Within DFT-r2SCAN, Zn2NF (space group I-42d) is found to have a phonon frequency ω of the mode with the highest Raman intensity of 191 1/cm, a strongest Raman peak area as % of total spectral area of 74, a Raman scattering efficiency of the most intense mode of 1700 ×10⁻⁹ per cm per sr, a total Raman efficiency S_tot of 2200 ×10⁻⁹ per cm per sr and an orientationally averaged clamped-ion permittivity of 4.58.
Within MACE-MPA-0 (machine-learned potential), Ti10Mn8FeCu (space group I4/mmm) is found to have a ΔEf of -0.3 eV atom⁻¹.
CsPbGaF6 (space group P312) was studied in DFT-r2SCAN, where its ab-plane effective electron mass equals 1.4 m_e and its electron effective mass along [001] equals 0.87 m_e.
Mn2AsP (space group Pmmn) was studied in DFT-r2SCAN, where its ΔEf equals -0.5 eV atom⁻¹.
Within DFT-r2SCAN, La2Rh3PtSi4 (space group P-4m2) is found to have a DOS at the Fermi level (SOC included) of 0.53 per eV per atom and an E_coh (SOC) of 5.80 eV atom⁻¹.
Within SevenNet-l3i5 (machine-learned potential), Mo2Ru3Ni (space group P-6m2) (+2.25% shear strain between [11-20] and [1-100]) is found to have a lowest optical-branch frequency at the BZ center (negative for an imaginary mode) of 37.28 1/cm.
Sr2CrTaO6 (space group I4/m) was studied in r2SCAN+U shifted to the HSE06 gap, where its refractive index at 589 nm (E ⊥ c) equals 2.13 and its c-axis refractive index at 589 nm equals 2.14.
C2H2N8O3Pb (space group C2/c) was studied in r2SCAN+rVV10, where its root-mean-square displacement of hydrogen atoms along a at 298 K equals 0.211 angstrom, its square root of the b-axis mean-square displacement of H at 298 K equals 0.172 angstrom and its rms displacement of H along c at 298 K equals 0.178 angstrom.
Mg3RhSn (space group Cmcm) was studied in DFT-r2SCAN, where its bulk modulus K equals 73 GPa.
Within PBEsol+DMFT, Ti2Ir2Co2ZnGa (space group P-4m2) is found to have a calculated band gap Eg of 0.0 eV.
Within r2SCAN with HSE06 band edges, Co on In's site in AgInS2 (space group R-3m) (in the growth that favours it most) is found to have a defect formation energy at the valence band maximum (q = 0) of 0.97 eV.
Within r2SCAN+rVV10 with HSE06 band edges, an YSb(100) contact to WSe2(0001) (remark: this method failed a lab check: a barrier's change between two metals on one substrate) is found to have a ΦBn of 0.30 eV and a ΦBp of 1.11 eV.